DFT results

Ga<sub>2</sub>AgTi (space group P-6m2) was studied in PBEsol, where its crystallographic density D<sub>x</sub> equals 7.662 g/cm^3, its mean nearest-neighbor separation equals 2.750 angstrom, its a equals 2.909 angstrom, its lattice constant c equals 8.727 angstrom and its mean distance between the gallium site and the 12 closest atoms equals 2.831 angstrom.
Within r2SCAN, Pb<sub>4</sub>LiCs<sub>3</sub> (space group Cmcm) is found to have a crystallographic density D<sub>x</sub> of 5.38 g/cm^3, an energy above the convex hull of competing phases of 28 meV/atom and a cohesive energy (E<sub>coh</sub>) of 2.24 eV/atom.
B2 CoSc was studied in r2SCAN, where its crystallographic density D<sub>x</sub> equals 5.58 g/cm^3, its energy above the convex hull of competing phases equals -77 meV/atom, its cohesive energy (E<sub>coh</sub>) equals 4.67 eV/atom and its DOS at E<sub>F</sub> equals 0.28 per eV per atom.
Within r2SCAN, PaTh<sub>3</sub>O<sub>8</sub> (space group Cmmm) is found to have a crystallographic density D<sub>x</sub> of 10.09 g/cm^3 and a cohesive energy (E<sub>coh</sub>) of 8.00 eV/atom.
Within r²SCAN+U, Li<sub>2</sub>Mn<sub>2</sub>S<sub>3</sub>O<sub>12</sub> (space group I-4) is found to have a crystallographic density D<sub>x</sub> of 2.54 g/cm^3 and an energy above the convex hull of competing phases of 56 meV/atom.
ThTa2N4 (space group Pmm2) was studied in r2SCAN, where its crystallographic density D<sub>x</sub> equals 11.29 g/cm^3, its energy above the convex hull of competing phases equals 213 meV/atom and its cohesive energy (E<sub>coh</sub>) equals 7.26 eV/atom.
LaSb2 (space group Cmce) was studied in r²SCAN+rVV10, where its crystallographic density D<sub>x</sub> equals 6.90 g/cm^3, its energy above the convex hull of competing phases equals -10 meV/atom, its cohesive energy (E<sub>coh</sub>) equals 4.32 eV/atom and its DOS at E<sub>F</sub> equals 0.27 per eV per atom.
Within r²SCAN+U, WVCr<sub>2</sub>O<sub>8</sub> (space group Imm2) is found to have a crystallographic density D<sub>x</sub> of 6.27 g/cm^3.
Within r2SCAN, Zn<sub>4</sub>TeS<sub>3</sub> (space group I-42m) is found to have a crystallographic density D<sub>x</sub> of 4.67 g/cm^3, an energy above the convex hull of competing phases of 42 meV/atom and a cohesive energy (E<sub>coh</sub>) of 2.96 eV/atom.
Within r2SCAN, Rh<sub>3</sub>MgCaSi (space group R-3m) is found to have a crystallographic density D<sub>x</sub> of 6.88 g/cm^3, a cohesive energy (E<sub>coh</sub>) of 4.79 eV/atom and a DOS at E<sub>F</sub> of 0.46 per eV per atom.
Li<sub>3</sub>NaSiO<sub>4</sub> (space group P4<sub>2</sub>/m) was studied in r2SCAN, where its crystallographic density D<sub>x</sub> equals 2.45 g/cm^3 and its cohesive energy (E<sub>coh</sub>) equals 4.93 eV/atom.
Within r2SCAN, beta-PbTeO<sub>3</sub> is found to have a crystallographic density D<sub>x</sub> of 7.36 g/cm^3 and a cohesive energy (E<sub>coh</sub>) of 3.94 eV/atom. As measured, PbTeO3 (tetragonal) has a density of 7.54 g/cm³ (calculated from X-ray cell).
Within r2SCAN, PbBrCl (space group Pnma) is found to have a crystallographic density D<sub>x</sub> of 6.36 g/cm^3, an energy above the convex hull of competing phases of -7 meV/atom and a cohesive energy (E<sub>coh</sub>) of 3.06 eV/atom.
CoCs<sub>2</sub>O<sub>3</sub> (space group Cmcm) was studied in r²SCAN+U+rVV10, where its crystallographic density D<sub>x</sub> equals 4.73 g/cm^3 and its energy above the convex hull of competing phases equals 25 meV/atom.
VCoCl<sub>6</sub> (space group R3) was studied in r²SCAN+U, where its crystallographic density D<sub>x</sub> equals 2.77 g/cm^3 and its energy above the convex hull of competing phases equals 22 meV/atom.
Within PBE, Pt<sub>3</sub>Ba<sub>2</sub>O<sub>4</sub>Cl<sub>2</sub> (space group I4/mmm) is found to have a crystallographic density D<sub>x</sub> of 6.71 g/cm^3, an energy above the convex hull of competing phases of 349 meV/atom, a cohesive energy (E<sub>coh</sub>) of 4.41 eV/atom and a DOS at E<sub>F</sub> of 0.52 per eV per atom.